Crystal; Symmetry; System; Method; Computed highest occupied to lowest unoccupied eigenvalue gap [eV]
Ge1 Te1 Zr1; P4/nmm; point defect Hf_Zr, 25% Hf; optB88-vdW; 0.000
In7PAs6; R3; Pb substituting for In (site 1 of 3), 1 in 14; DFT-LDA; 0.000